Computed values

At the r²SCAN level, ZrRu3C (Pm-3m) shows a bulk modulus K of 277 GPa.

According to r²SCAN, Ca2Ag3Al4Sn (P-4m2) has a bulk modulus K of 67 GPa.

According to GGA-PBEsol, Ca4B2O6BrCl (P3m1) has a bulk modulus K of 65 GPa.

At the MACE-MPA-0+D3(BJ) (machine-learned potential) level, ScCr2AlO6 (R3, No. 146) shows a bulk modulus K of 215 GPa.

According to r²SCAN+rVV10, LiZn2ScS4 (P3m1, No. 156) has a bulk modulus K of 68 GPa.

At the r²SCAN level, SrAg12 (I4/mmm, No. 139) shows a bulk modulus K of 83 GPa.

At the r²SCAN+rVV10 level, Sr2PdGe (Amm2, No. 38) shows a bulk modulus K of 42 GPa.

At the r²SCAN level, W2Mo3Si3 (Ibam, No. 72) shows a bulk modulus K of 270 GPa.

At the r²SCAN level, RbAuO2 (Cmcm, No. 63) shows a bulk modulus K of 32 GPa.

According to r²SCAN, BaGeO3 (P212121) has a bulk modulus K of 56 GPa.

According to r²SCAN, Y2AlGe (Amm2, No. 38) has a bulk modulus K of 77 GPa.

According to r²SCAN, GeSi5C6 (P-4m2, No. 115) (lattice fixed to that of SnSi5C6) has a bulk modulus K of 176 GPa.